Computed values

1. Ca5Mg2In (Pbam): DFT (r2SCAN) mean Bader charge (Ca) 1.17 e, mean Bader charge (Mg) -1.67 e, mean Bader charge (In) -2.52 e
2. Mn13 Si2 (P-1): DFT (r2SCAN) mean Bader charge (Mn) 0.12 e, mean Bader charge (Si) -0.76 e
3. NaRaY(BO3)2 (R-3): DFT (r2SCAN) mean Bader charge (Na) 0.89 e, mean Bader charge (Ra) 1.66 e, mean Bader charge (Y) 2.28 e, mean Bader charge (B) 2.40 e, mean Bader charge (O) -1.61 e
4. SrCaTe2 (P63/mmc): r2SCAN+rVV10 mean Bader charge (Sr) 1.47 e, mean Bader charge (Ca) 1.48 e, mean Bader charge (Te) -1.48 e
5. Ac3 Ce1 Cs4 Se8 (R-3m): r2SCAN+rVV10 mean Bader charge (Cs) 0.78 e, mean Bader charge (Ce) 1.84 e, mean Bader charge (Ac) 2.00 e, mean Bader charge (Se) -1.37 e
6. Rh3 Ti2 Y1 (P4/mmm): DFT (r2SCAN) mean Bader charge (Y) 1.50 e, mean Bader charge (Ti) 1.50 e, mean Bader charge (Rh) -1.50 e
7. Ca3 O6 Se1 (P2_1/c): DFT (r2SCAN) mean Bader charge (Ca) 1.59 e, mean Bader charge (Se) 2.93 e, mean Bader charge (O) -1.29 e
8. Fe1 Ir5 Rh2 (I4/mmm): DFT (r2SCAN) mean Bader charge (Fe) 0.90 e, mean Bader charge (Rh) 0.10 e, mean Bader charge (Ir) -0.22 e
9. Mn1 Ni4 Zr1 (F-43m): DFT (r2SCAN) mean Bader charge (Zr) 1.60 e, mean Bader charge (Mn) 0.53 e, mean Bader charge (Ni) -0.53 e
10. Ca1 Ni2 Sn2 (I4/mmm): DFT (r2SCAN) mean Bader charge (Ca) 1.43 e, mean Bader charge (Ni) -0.45 e, mean Bader charge (Sn) -0.27 e
11. Co2 Mn1 Mo1 (P4/mmm): DFT (r2SCAN) mean Bader charge (Mo) 0.36 e, mean Bader charge (Mn) 0.52 e, mean Bader charge (Co) -0.44 e
12. La2 O12 S3 (C2/c): DFT (r2SCAN) mean Bader charge (La) 2.37 e, mean Bader charge (S) 4.11 e, mean Bader charge (O) -1.42 e
13. Al1 La1 Ni1 Pd1 (R3m): DFT (r2SCAN) mean Bader charge (La) 1.47 e, mean Bader charge (Ni) -1.20 e, mean Bader charge (Pd) -1.66 e, mean Bader charge (Al) 1.38 e
14. Cu2 Na2 Se4 Ti1 (C2/m): DFT (r2SCAN) mean Bader charge (Na) 0.87 e, mean Bader charge (Cu) 0.35 e, mean Bader charge (Ti) 1.72 e, mean Bader charge (Se) -1.04 e
15. Au2 Mg7 (P-3m1): DFT (r2SCAN) mean Bader charge (Au) -3.50 e
16. As2 Cu3 K1 O10 (C2/m): DFT (r2SCAN) mean Bader charge (K) 0.90 e, mean Bader charge (Cu) 1.36 e, mean Bader charge (As) 2.76 e, mean Bader charge (O) -1.05 e
17. Cu2 Mn1 Se8 Ti3 (R-3m): DFT (r2SCAN) mean Bader charge (Cu) 0.49 e, mean Bader charge (Mn) 1.18 e, mean Bader charge (Ti) 1.70 e, mean Bader charge (Se) -0.91 e
18. ordered Zr2In0.5Ga0.5C (P-6m2): DFT (r2SCAN) mean Bader charge (Zr) 1.63 e, mean Bader charge (In) -0.96 e, mean Bader charge (Ga) -1.10 e, mean Bader charge (C) -2.22 e
19. Ho2RhSi3 (P63/mmc): DFT (r2SCAN) mean Bader charge (Ho) 1.63 e, mean Bader charge (Rh) -1.47 e, mean Bader charge (Si) -0.60 e
20. Au1 In1 Te2 (Pbcn): r2SCAN+rVV10 mean Bader charge (Au) -0.27 e, mean Bader charge (In) 0.81 e, mean Bader charge (Te) -0.27 e
21. Hf2 Mn9 Nb1 (R-3m): DFT (r2SCAN) mean Bader charge (Hf) 1.25 e, mean Bader charge (Nb) 0.78 e, mean Bader charge (Mn) -0.36 e
22. CaSc5Ga6 (C2/m): DFT (r2SCAN) mean Bader charge (Ca) 1.24 e, mean Bader charge (Sc) 1.38 e, mean Bader charge (Ga) -1.36 e
23. Mn1 Pd1 Pt1 Zn1 (I-4m2): DFT (r2SCAN) mean Bader charge (Mn) 0.97 e, mean Bader charge (Pd) -0.46 e, mean Bader charge (Pt) -1.00 e, mean Bader charge (Zn) 0.49 e
24. Fe1 Te2 (Pa-3): DFT (r2SCAN) mean Bader charge (Fe) 0.69 e, mean Bader charge (Te) -0.35 e